When K3Au3Sb2 (R-3m) is calculated with derived from G₀W₀@r2SCAN (with r2SCAN's spin-orbit coupling added), the calculated abs(E$_g$(G0W0+SOC) − 0.8 eV) is 0.48 eV.
When SnMgNa$_5$Sb (#59) is calculated with derived from G₀W₀@r2SCAN (with r2SCAN's spin-orbit coupling added), the calculated abs(E$_g$(G0W0+SOC) − 0.8 eV) is 0.00 eV.